DFT results

In3AsSb2 (No. 119)
functional: LAK
remark: doubtful: it includes the strain energy of another functional's geometry
formation energy per atom: -0.35 eV per atom

TaNF (Pmmn)
functional: r²SCAN+rVV10
formation energy per atom: -2.04 eV per atom

Zr2Fe3Ga (No. 194)
functional: r2SCAN
formation energy per atom: -0.33 eV per atom

ScInN2 (R-3m)
functional: PET-OMat-S+D3(BJ) (machine-learned potential)
formation energy per atom: -0.99 eV per atom

MgPb (No. 187)
functional: r2SCAN
formation energy per atom: -0.03 eV per atom

CaNiF6 (No. 166)
functional: r2SCAN
formation energy per atom: -2.67 eV per atom

ZrSi2N3 (No. 164)
functional: PET-OMat-S (machine-learned potential)
formation energy per atom: -0.58 eV per atom

W2MoSe6 (Cmcm)
functional: r²SCAN+rVV10
formation energy per atom: -0.66 eV per atom

Li2GeC3Br4 (No. 164)
functional: r²SCAN+rVV10
formation energy per atom: -0.82 eV per atom

TiTaNb2 (No. 99)
functional: AM05
formation energy per atom: 0.04 eV per atom

KAgMnO3 (P21/m)
functional: r²SCAN+U
formation energy per atom: -1.44 eV per atom

WTcCl6 (No. 162)
functional: r²SCAN+U+rVV10
formation energy per atom: -0.98 eV per atom

Hf2TiC3 (No. 164)
functional: PBE
formation energy per atom: -0.94 eV per atom

Mg2BC (No. 194)
functional: r2SCAN
formation energy per atom: 0.07 eV per atom

RbScSe4 (P4/nbm)
functional: r²SCAN+rVV10
formation energy per atom: -1.23 eV per atom

Ir2P (diiridium phosphide) (No. 225)
functional: PET-OMAD-S (machine-learned potential)
formation energy per atom: -0.45 eV per atom

AlBr3 (aluminum bromide) (No. 148)
functional: HSE06+D3
formation energy per atom: -1.22 eV per atom
experiment: AlBr3 (P21/c): formation enthalpy -511.8 kJ/mol (298 K)

NaTlSe2 (R-3m)
functional: MACE-MPA-0+D3(BJ) (machine-learned potential)
formation energy per atom: -0.58 eV per atom

LiGdO2 (No. 14)
functional: r2SCAN
formation energy per atom: -3.06 eV per atom

BaHg2In2 (No. 139)
functional: r2SCAN
formation energy per atom: -0.49 eV per atom

Cd2FeOCl5 (No. 10)
functional: r²SCAN+U
formation energy per atom: -1.30 eV per atom

HfZr2SnO8 (No. 21)
functional: LDA
remark: doubtful: it includes the strain energy of another functional's geometry
formation energy per atom: -3.32 eV per atom

Li5Al3Mo2O10 (Pc)
functional: r²SCAN+U
formation energy per atom: -2.63 eV per atom

elpasolite Rb2KCoF6, without spin polarization
functional: r²SCAN+U
formation energy per atom: -2.75 eV per atom